Calculated properties

Q: What does DFT (PBE) give for rock-salt ZrC (#225)?
A: The unit cell volume (8 atoms) is 103.9 Å³.

Q: What does DFT (r2SCAN) give for Ba5Pb2Te4 (#166)?
A: The cell volume V (hexagonal axes, Z = 3) is 1396 Å³.

Q: What does SOGGA give for ZnTe (#216)?
A: The unit cell volume (Z = 4) is 220.7 Å³.

Task: estimate the DFT (r2SCAN) result for MgCd3HgSeTe4 (#8).
Answer: unit cell volume 674.0 Å³ and number of formula units Z 2

Q: What does hybrid DFT (HSE06) give for In7Sn3 (C2/m)?
A: The volume of the conventional unit cell (Z = 2) is 539.3 Å³ and the volume per atom is 26.97 Å³.

Q: What does SevenNet-0 (machine-learned potential) give for K3PBr6 (#225)?
A: The cell volume (Z = 4) is 1483 Å³ and the volume per atom is 37.07 Å³.

Task: estimate the DFT (PBE) result for Heusler Ni2HfAl (#225).
Answer: cell volume (Z = 4) 226.6 Å³ and volume per atom 14.16 Å³

Task: estimate the DFT (r2SCAN) result for HfTiV2Si2 (Pmma).
Answer: cell volume V 181.7 Å³, number of formula units Z 2 and volume per atom 15.14 Å³